{"compound": "Heusler Co₂HfAl", "method": "DFT (r2SCAN)", "enthalpy of formation [eV atom⁻¹]": -0.55}
{"compound": "TiN on In2AsP(001)", "method": "DFT (r2SCAN)", "specific interface energy γi [J m⁻²]": 1.51}
{"compound": "CaZrPt2Ga2", "space_group": "P-3m1", "method": "DFT (r2SCAN)", "plasma frequency [eV]": 4.36, "rms electron group velocity at EF [×10⁵ m/s]": 5.18, "ρ0 × λ [×10⁻¹⁶ Ω m²]": 14.7, "ħω_p,min [eV]": 3.98, "largest principal plasma frequency [eV]": 4.54, "ρλ product along the best axis [×10⁻¹⁶ Ω m²]": 14.5}
{"compound": "Y₈AgGe₅", "space_group": "I4̄", "method": "DFT (r2SCAN)", "remark": "metallic, and in good metals electrons carry most of the heat", "Pugh's ductility index (B/G)": 2.19, "longitudinal sound velocity [km s⁻¹]": 4.46, "sound velocity vT (shear mode) [km s⁻¹]": 2.37, "average speed of sound [km s⁻¹]": 2.65, "Debye temp. [K]": 270, "κph,min [W/mK]": 0.60}
{"compound": "STO", "space_group": "P4mm", "system": "interstitial O (Oᵢ)", "method": "r2SCAN with HSE06 band edges", "remark": "further charges may be stable; By its imaginary polar vibration the perfect crystal would distort at 0 K, and these numbers are for the undistorted form", "no-phonon line energy for hole trapping by the defect in charge state -2 [eV]": 1.73, "classical NMP hole-capture barrier (initial charge state -2) [eV]": 0.08}
{"compound": "Zr3MoAu2", "space_group": "P4/mmm", "method": "DFT-PBEsol", "remark": "without LO-TO splitting", "highest phonon wavenumber at q = 0 (without LO–TO splitting) [1/cm]": 217}
{"compound": "MgPt3B", "space_group": "C2", "method": "DFT (r2SCAN)", "PDOS(EF) of platinum 5d orbitals per eV per atom of Pt": 0.24, "PDOS(EF) of boron 2p orbitals per eV per atom of B": 0.25}
{"compound": "NiCr2Ti3(PO4)6", "space_group": "P1", "method": "r2SCAN+U", "mean Ni Bader volume [Å^3]": 8.6, "mean Cr Bader volume [Å^3]": 11.9, "mean Ti Bader volume [Å^3]": 6.8, "mean P Bader volume [Å^3]": 2.8, "mean O Bader volume [Å^3]": 15.2}
{"compound": "Rb₃Ce₂PuTe₆", "space_group": "C2/m", "method": "r2SCAN+rVV10", "electron DOS mass mde [mₑ]": 8.1, "effective density of states in the conduction band at 300 K [cm^-3]": 5.8e+20, "ΔE to next CB (same spin) [eV]": 0.04, "separation between Ec↑ and Ec↓ [eV]": 0.55, "hole DOS mass mdh [mₑ]": 17, "effective density of states in the valence band at 300 K [cm^-3]": 1.8e+21}
{"compound": "W2Mo2S5Te3", "space_group": "P3m1", "system": "-1.6% uniaxial strain along [11-20]", "method": "r2SCAN+D3(BJ)", "mean transverse strain ε_trans [%]": 0.290}
{"compound": "ordered Hf₀.₅Zr₀.₅Ge", "space_group": "Pmc2₁", "method": "DFT (r2SCAN)", "mean Bader charge on hafnium atoms [e]": 1.38, "mean Bader charge on zirconium atoms [e]": 1.37, "mean Bader charge on germanium atoms [e]": -1.38}
{"compound": "C₁₄H₁₂ClIN₂O₃", "space_group": "P1̄", "method": "r2SCAN+rVV10", "mean Bader charge on carbon atoms [e]": 0.33, "mean Bader charge on hydrogen atoms [e]": 0.16, "mean Bader charge on oxygen atoms [e]": -1.24, "mean Bader charge on nitrogen atoms [e]": -1.34, "mean Bader charge on iodine atoms [e]": 0.13, "mean Bader charge on chlorine atoms [e]": -0.26}